Simulation summary

r2SCAN with HSE06's shift run on As0.37Se0.35Ge0.28 glass (remark: a learned potential made the glass; this method failed a lab check: Tauc gap, between like materials) finished: calculated E_g (Tauc) = 1.009 eV
r2SCAN with HSE06's shift run on Te0.56Ge0.23Sb0.12Se0.09 glass (remark: a learned potential made the glass; this method failed a lab check: Tauc gap, between like materials) finished: calculated E_g (Tauc) = 0.745 eV
r2SCAN with HSE06's shift run on amorphous Hf58La35Y7 oxide (remark: a learned potential made the glass) finished: calculated E_g (Tauc) = 5.475 eV, index of refraction at 633 nm = 2.054
r2SCAN with HSE06's shift run on Te0.72As0.22Ge0.06 glass (remark: a learned potential made the glass; this method failed a lab check: Tauc gap, between like materials) finished: calculated E_g (Tauc) = 0.695 eV
r2SCAN with HSE06's shift run on Te0.71Ge0.18S0.11 glass (remark: a learned potential made the glass; this method failed a lab check: Tauc gap, between like materials) finished: calculated E_g (Tauc) = 0.670 eV
r2SCAN with HSE06's shift run on Si0.59Y0.35Ge0.06O1.82 glass (remark: a learned potential made the glass) finished: calculated E_g (Tauc) = 6.329 eV, index of refraction at 633 nm = 1.671
r2SCAN with HSE06's shift run on amorphous Ti31La28Zr24W17 oxide (remark: a learned potential made the glass) finished: calculated E_g (Tauc) = 4.228 eV, index of refraction at 633 nm = 2.153
r2SCAN with HSE06's shift run on silicon aluminum oxynitride glass (Al/(Si+Al) = 0.38, N/(N+O) = 0.27) (remark: a learned potential made the glass) finished: calculated E_g (Tauc) = 5.617 eV, index of refraction at 633 nm = 1.704
r2SCAN with HSE06's shift run on La0.66Ti0.34O1.67 glass (remark: a learned potential made the glass) finished: calculated E_g (Tauc) = 4.67 eV, index of refraction at 633 nm = 2.115
r2SCAN with HSE06's shift run on Al0.41Hf0.35Ba0.24O1.55 glass (remark: a learned potential made the glass) finished: calculated E_g (Tauc) = 5.692 eV, index of refraction at 633 nm = 1.812
r2SCAN with HSE06's shift run on Ta0.64Y0.31Ti0.05O2.17 glass (remark: a learned potential made the glass) finished: calculated E_g (Tauc) = 4.893 eV, index of refraction at 633 nm = 2.038
r2SCAN with HSE06's shift run on Si0.68Al0.2Y0.12O1.84 glass (remark: a learned potential made the glass) finished: calculated E_g (Tauc) = 6.688 eV, index of refraction at 633 nm = 1.563